Calculated properties

Crystal, Space group, Case, Theory, Remark, Result
GeSi2As3, No. 12, "Ge vacancy, defect formation energy minimized over growth conditions", r2SCAN+rVV10 with HSE06 band edges, further charges may be stable, energy of defect formation with the Fermi level at the gap centre 1.90 eV
BaZn2(PO4)2, No. 14, -, r²SCAN, -, dimensionless Fröhlich coupling strength for electrons 3.12; stabilisation energy of the electron polaron 150 meV; polaron mass for electrons 0.96 m₀; Fröhlich α (holes) 24.1; mean longitudinal optical phonon energy 46 meV
BaAg2SiTe2SSe, No. 8, -, GGA-PBEsol, doubtful, average ε∞ 8.879; directionally averaged long-wavelength refractive index 2.980
Sc3Fe2RhGe3, No. 38, -, r²SCAN, -, principal EFG component Vzz at the Fe site 5.97 ×10²¹ V/m²; η of the EFG at Fe 0.41; principal EFG component Vzz at the Rh site -3.35 ×10²¹ V/m²; η of the EFG at Rh 0.96
aragonite calcium carbonate, -, -, the RPA on two polymorphs, -, random-phase approximation (RPA) correction to the energy with respect to the initial structure 0.0 meV/atom; RPA energy relative to the starting structure 0.0 meV/atom
Fr2LiEuCl6, No. 225, -, r2SCAN+rVV10 shifted to the HSE06 gap, -, direct contribution to the absorption coefficient at 589 nm 0.00 per μm; maximum theoretical PV efficiency for a 0.5-micrometer-thick absorber (direct absorption only) 14.1 %
SnTe (stannous telluride), No. 62, -, DFT-LDA, -, softest optical mode frequency at q = 0 (negative if unstable) 18.30 cm⁻¹
KZr2CO2, No. 164, -, r²SCAN, -, density ρ 5.29 g/cm3; energy relative to the most stable decomposition products 19 meV/atom; cohesive energy 6.47 eV/atom; Fermi-level density of states 0.16 per eV per atom